According to HSE06, an Al-for-Ge substitution in O₀.₆₆₆₇Ge₀.₃₃₃₃ glass (avg. over sites) (remark: this method failed its lab check; a learned potential made the glass) has a transition level above valence band (0/-1) of 1.58 eV and a transition level below conduction band (0/-1) of 3.65 eV.

At the r2SCAN with HSE06 band edges level, a F-for-S substitution in Cu₂In₂TeS₃ (C2) (Wyck. 4c, x/a = 0.25, y/b = 0.73, z/c = 0.73) (remark: further charges may be stable) shows a transition level above valence band (+1/-1) of 0.94 eV and a transition level below conduction band (+1/-1) of 0.10 eV.

According to r2SCAN with HSE06 band edges, interstitial H in SrMgGe (Pnma) has a transition level above valence band (0/-1) of 0.01 eV and a transition level below conduction band (0/-1) of 0.38 eV.

At the HSE06 level, a defect pair of a H interstitial and a S-for-O substitution in β-gallium(III) oxide (C2/m) shows a transition level above valence band (+3/+1) of 1.29 eV and a transition level below conduction band (+3/+1) of 2.90 eV.

According to r2SCAN+rVV10 with HSE06 band edges, a Nb-for-Hf substitution in KAgHfTe₂Se (P2₁/m) has a transition level above valence band (0/-1) of 0.54 eV and a transition level below conduction band (0/-1) of 0.08 eV.

According to r2SCAN with HSE06 band edges, a Li-for-Zn substitution in stannite CuZn₂GaSe₄ (I4̄2m) has a transition level above valence band (0/-1) of 0.06 eV and a transition level below conduction band (0/-1) of 1.74 eV.

According to r2SCAN+rVV10 with HSE06 band edges, F on Te's site in AgZnGaTe3 (Cm) (site 2a at 0.5 0 0.73) has a transition level above valence band (+1/-1) of 0.47 eV and a transition level below conduction band (+1/-1) of 0.51 eV.

According to r2SCAN with HSE06 band edges, a Mg-for-Ga substitution in CdGaPS (R3m) has a transition level above valence band (0/-1) of 0.06 eV and a transition level below conduction band (0/-1) of 2.07 eV.